Within AMSET without the carriers' screening of phonons (r²SCAN's bands fitted to HSE06's, without spin-orbit coupling), KBaBiUO7 (Imma) (temperature: 900, bands: hse06, carriers: electrons, doping: 19) is found to have a Seebeck coefficient calculated with AMSET at 900 K and an electron concentration of 10¹⁹ cm⁻³ of -595 μV/K, an AMSET-calculated power factor (PF) at 900 K, maximised over electron concentration of 5.4 μW/(cm K²), an AMSET power factor at 900 K and optimal electron doping along the most favourable axis of 16.1 μW/(cm K²), a ratio of the maximum n-type power factor along the best axis to the worst-axis power factor at the same carrier concentration (AMSET, 900 K) of 164.8 and a peak n-type ZT at 900 K with an assumed lattice thermal conductivity of 0.40.